First-principles data

## Pnma Ca3AsN(001) on Fd-3m Si(110), fit 2
r²SCAN+rVV10 with HSE06 band edges results
valence band discontinuity ΔEv (positive if higher in Ca3AsN): 0.157 eV
conduction band discontinuity ΔEc (positive if higher in Ca3AsN): 0.672 eV

## TmBiCl6 [C2, no. 5]
HSE06 results
remark: 4f levels left out
calculated minimum vertical gap between the valence and conduction bands: 5.07 eV